Simulation summary

According to PET-OMat-S (machine-learned potential), trirutile-type Bi2MgO6 (under biaxial strain of -0.5% in the (001) plane) has a lowest optical phonon at the zone centre (negative if imaginary) of -107.6 cm⁻¹.
At the r²SCAN level, CoFeZr4As2 (space group Pm) shows an electrons per atom (filled shells, Zr 4d) of 3.1, a band centre from the Fermi level (filled shells, Zr 4d) of -2.04 eV, an electrons per atom (filled shells, Fe 3d) of 6.7, a band centre from the Fermi level (filled shells, Fe 3d) of -2.27 eV, an electrons per atom (filled shells, Co 3d) of 7.9 and a band centre from the Fermi level (filled shells, Co 3d) of -1.78 eV.
At the PBEsol level, ZnSc3C (space group Pm-3m) shows a formation energy of -0.44 eV per atom.
At the HSE06 level, Na2AgCl3 (space group P-3m1) shows a bulk modulus of 30 GPa.
At the r²SCAN level, Ru2SiB2 (space group I4/mmm) shows a bulk modulus of 301 GPa.
According to r2SCAN+rVV10, SnTl2S2 (space group P21/c) has a nearest neighbours (Sn–S) of 2.57 Å and a nearest neighbours (Tl–S) of 2.89 Å.
According to r2SCAN+rVV10, BiHg2K2 (space group Immm) has an electrons per atom (filled shells, K 3p) of 6.0, a band centre from the Fermi level (filled shells, K 3p) of -15.39 eV, an electrons per atom (filled shells, Hg 5d) of 10, a band centre from the Fermi level (filled shells, Hg 5d) of -7.56 eV, an electrons per atom (filled shells, Bi 6s) of 1.9 and a band centre from the Fermi level (filled shells, Bi 6s) of -10.77 eV.
According to rev-vdW-DF2, Sn2Au (space group Pnnm) has a computed band gap of 0.00 eV. Experiment gives Sn2Au (Pbca) a band gap of 0 eV (a metal, no gap).
At the rev-vdW-DF2 level, chalcopyrite CdSnP2 (space group I-42d) shows a longitudinal speed of sound of 4.54 km/s, a transverse speed of sound of 2.44 km/s and a Debye temperature of 272 K. When it is measured, the Debye temperature is 264 K (chalcopyrite).
According to r2SCAN+rVV10, C12H15Cl2CoN4O (space group P-1) has a mean Bader basin volume (Co) of 7.7 Å³, a mean Bader basin volume (C) of 10.3 Å³, a mean Bader basin volume (O) of 20.2 Å³, a mean Bader basin volume (N) of 11.5 Å³, a mean Bader basin volume (H) of 5.1 Å³ and a mean Bader basin volume (Cl) of 32.4 Å³.
At the r²SCAN level, In2O3-ZnO-HfO2-SnO2 glass (molar ratio 46:32.1:11.7:10.2) (remark: a learned potential made the glass) shows a static dielectric constant of 16.530.
According to SOGGA11, ZnCuAgSiSe4 (space group I-4) has a lowest optical phonon at the zone centre (negative if imaginary) of -30.06 cm⁻¹.
According to r2SCAN + spin-orbit coupling, Sc4Co3Ni (space group P4/mmm) has a spin magnetisation of 0.13 T.
According to r2SCAN+U+rVV10, VMg2Br6 (space group P-31m) has a distance to the next valence band of its spin of 0.00 eV.
At the r2SCAN + spin-orbit coupling level, CB electrons in Mg2YbSb2 (space group P-3m1) (remark: The undoped crystal's own electrons and holes change the coefficient by 10 μV/K or more up to 10²⁰ per cm³ at 300 K, up to 10²⁰ at 600 K and up to 10²¹ at 900 K, and the second set's often at heavier doping and lower temperature too. Those values hang on the overlap, and on giving electrons and holes the same relaxation time. r2SCAN can close a real gap. HSE06 gives these bands a gap of 0.65 eV) shows a highest power factor over relaxation time (300 K) of 13 ×10¹⁰ W/(m K² s), a highest power factor over relaxation time (600 K) of 36 ×10¹⁰ W/(m K² s) and a highest power factor over relaxation time (900 K) of 59 ×10¹⁰ W/(m K² s).
According to r2SCAN+rVV10, InBr (space group Cmcm) has an energy above hull of 0.0 meV/atom, a cohesive energy of 2.81 eV/atom and a density of 5.20 g/cm³. As measured, it has a density of 4.96 g/cm³ (orthorhombic, 298 K).
According to HSE06, B6NP4As (space group P3m1) (at 10 GPa) has a volume of 10.4 Å³ per atom.
According to r²SCAN, Au2Ag (space group Immm) has a plasma frequency of 8.18 eV, a rms Fermi velocity of 13.4 ×10⁵ m/s, a resistivity times mean free path of 10.0 ×10⁻¹⁶ Ω m², a lowest plasma frequency of 7.92 eV, a highest plasma frequency of 8.45 eV and a resistivity times mean free path along best axis of 9.65 ×10⁻¹⁶ Ω m².
At the r²SCAN level, the (010) surface of Ta2NbB2 (space group Cmmm) shows a surface energy of 3.45 J/m².
At the r²SCAN level, Ti4NbMn (space group C2/m) shows an electrons per atom (filled shells, Ti 3d) of 2.9, a band centre from the Fermi level (filled shells, Ti 3d) of -1.46 eV, an electrons per atom (filled shells, Nb 4d) of 4.5, a band centre from the Fermi level (filled shells, Nb 4d) of -1.81 eV, an electrons per atom (filled shells, Mn 3d) of 6.0 and a band centre from the Fermi level (filled shells, Mn 3d) of -1.42 eV.
According to r2SCAN+rVV10, the 2D heterostructure MoxW1−xSe2 (x = 0.5)/molybdenum ditelluride has a binding energy of 17.20 meV/Å², a spacing of 3.725 Å and an interface dipole of 0.044 eV.
At the PBEsol level, chalcopyrite GaCuSe2 (under biaxial strain of +2.25% in the (110) plane) shows a lowest optical phonon at the zone centre (negative if imaginary) of 65.50 cm⁻¹.
According to AM05, As substituting for P in SrMgPd5P2 (space group P4/mmm) (1 in 8) has a density of states within about 0.4 eV of the Fermi level of 0.344 states/eV per atom.
At the r2SCAN + spin-orbit coupling level, CB electrons in Zn4CdO5 (space group I-4m2) (remark: The undoped crystal's own electrons and holes change the coefficient by 10 μV/K or more up to 10¹⁸ per cm³ at 900 K, and the second set's often at heavier doping and lower temperature too. Those values hang on the gap, and on giving electrons and holes the same relaxation time. r2SCAN usually makes a gap too narrow. HSE06 gives these bands a gap of 1.88 eV) shows a Seebeck coefficient at 900 K (doping 1e+18 per cm³) of -332 μV/K, a Seebeck coefficient at 900 K (doping 1e+19 per cm³) of -221 μV/K and a Seebeck coefficient at 900 K (doping 1e+20 per cm³) of -85 μV/K.
According to r2SCAN+rVV10, Al2O3-P2O5-B2O3 glass (molar ratio 52:27:21) (remark: a learned potential made the glass) has an electronic dielectric constant of 2.33 and a static dielectric constant of 5.10.
At the r2SCAN+rVV10 level, PtCeSi (space group I41md) (remark: doubtful: it includes the strain energy of another functional's geometry) shows a formation energy of -1.17 eV per atom.
At the r²SCAN level, Ni2YSrP2 (space group P-3m1) shows an electrons per atom (filled shells, Y 4d) of 2.1, an electrons per atom (filled shells, Ni 3d) of 9.0, a band centre from the Fermi level (filled shells, Ni 3d) of -1.81 eV, an electrons per atom (filled shells, P 3p) of 4.2 and a band centre from the Fermi level (filled shells, P 3p) of -3.57 eV.
At the r²SCAN level, Zr2PuBa3O9 (space group P-3m1) shows an energy above hull of 17 meV/atom, a cohesive energy of 6.58 eV/atom, a density of 6.97 g/cm³ and a formation energy with spin-orbit coupling of -3.507 eV/atom.
According to r2SCAN+rVV10, SnSTe (space group Pmna) (remark: doubtful: a label or description may not fit the structure that was computed) has a density of states within about 0.4 eV of the Fermi level of 0.155 states/eV per atom and an energy relative to the Aem2 order of -33.30 meV/atom.
According to HSE06 + spin-orbit coupling, hole transport in Ba3SbBO3 (space group P63/mmc) has a Seebeck coefficient at 300 K (doping 1e+18 per cm³) of 644 μV/K, a Seebeck coefficient at 300 K (doping 1e+19 per cm³) of 446 μV/K, a Seebeck coefficient at 300 K (doping 1e+20 per cm³) of 247 μV/K and a Seebeck coefficient at 300 K (doping 1e+21 per cm³) of 54 μV/K.
According to r2SCAN+U+rVV10, FeBAs2O6 (space group C2/c) has a computed layer band gap of 2.35 eV and a computed layer least direct gap of 2.41 eV.
According to r²SCAN, SnAuTi2 (space group I4/mmm) has a reflectance (450 nm) of 49 %, a reflectance (550 nm) of 52 %, a reflectance (633 nm) of 53 % and a reflectance (650 nm) of 53 %.